Simulation summary

With hybrid DFT (HSE06), we obtain for Ba2O6PtSn [R-3m] an electronic permittivity of 4.67, a refractive index of 2.16, a birefringence of 0.152, a reflectance below the gap of 0.135 and an electronic polarisability of 19.2 Å³ per formula unit.